First-principles data

At the r²SCAN with HSE06 band edges level, the Pm(Cu) defect in ZnCu₂SiTeS₃ (Cm) (at the defect's most favorable μ limit) (remark: further charges may be stable) shows a formation energy with Fermi level in mid gap of 3.48 eV.

According to PBEsol + spin-orbit coupling, YAu2Si2 (I4/mmm) has a plasma energy of 4.8 eV, a root mean square Fermi speed of 0.77 ×10⁶ m/s, a states of both spins at Fermi level of 0.27 per eV per atom, an electron phonon coupling lambda of 0.38, a transport electron phonon coupling of 0.40 and a phonon energy below which half of the transport coupling lies of 11 meV.

According to PET-OMat-S (machine-learned potential), the V(In) (q = 0) defect (site 5 of 6) in Ga₂In₆P₃As₅ (P1) (32-atom supercell, elemental reference states) has a formation energy of 3.27 eV.

According to r²SCAN, Ca₅SrP₃At₃ (Cm) has a lowest optical phonon at the zone centre (negative if imaginary) of 47.80 cm⁻¹, a mean electronic relative permittivity of 5.675 and a long-wavelength refractive index (mean over directions) of 2.382.

At the r²SCAN + spin-orbit coupling level, SnGa₂MgN₄ (I4̄2m) shows a undoped conductivity over relaxation time (900 K) of 0.00035 ×10¹⁸ per Ω m s.

According to r²SCAN, IrLu₆O₁₂ (R3̄) (temperature: 600 K) has a lattice thermal conductivity of 2.2 W/(m K), an isotopically pure lattice thermal conductivity of 2.2 W/(m K), a lattice thermal conductivity in 100 nm grains of 1.8 W/(m K), a lattice thermal diffusivity of 0.72 mm²/s, an isochoric heat capacity of 3.05 MJ/(m³ K) and a heat capacity weighted anharmonic linewidth percent of frequency of 4.7.

According to MACE-MPA-0 (machine-learned potential), 4H-germanium (P6₃/mmc) has a lowest optical phonon at the zone centre (negative if imaginary) of 58.16 cm⁻¹.

According to r²SCAN, Rh₄Ni₅Co (C2/m) has a states at the Fermi level per eV per atom of its element (Co 3d) of 0.66, a states at the Fermi level per eV per atom of its element (Ni 3d) of 0.81 and a states at the Fermi level per eV per atom of its element (Rh 4d) of 0.80.

At the r²SCAN+U+rVV10 level, Pd₂CoO₆ (P3̄1m) shows a net magnetic moment of 0.00 μB/atom.

At the r²SCAN level, RuCo2NiSi8 (P4/mmm) (+3% biaxial strain in the (001) plane) shows a density of states within about 0.4 eV of the Fermi level of 0.357 states/eV per atom and a mean in-plane stress, positive in tension of 4.126 GPa.

According to DD-RSH-CAM, Sr₅BaSSe₃Te₂ (Cm) ([100] axis strained uniaxially by -0.8%) has a calculated band gap of 3.25 eV.

At the r²SCAN level, GdPt2Si2 (P4/nmm) shows an elastic constant (C11) of 244 GPa, an elastic constant (C12) of 91.1 GPa, an elastic constant (C13) of 144 GPa, an elastic constant (C33) of 246 GPa, an elastic constant (C44) of 71.2 GPa and an elastic constant (C66) of 14.0 GPa.

At the LAK level, Al₄CuNi₅ (P4/mmm) (remark: doubtful) shows a density of states within about 0.2 eV of the Fermi level of 0.493 states/eV per atom.

According to r²SCAN+rVV10, an Y₂Ge₂O₇ (100)/SrIn₂P₂ (0001) junction has a shortest distance across of 2.04 Å.

According to HSE, an As(Ga)-B(Ga) pair in zinc-blende gallium arsenide has a net spin moment (charge +2) of 0 μB, a net spin moment (charge +1) of 1 μB and a net spin moment (charge 0) of 0 μB.

At the PET-OMat-S (machine-learned potential) level, NaInW2O8 (P-3m1) (remark: without LO-TO splitting) shows a highest zone-center phonon frequency of 951 cm-1.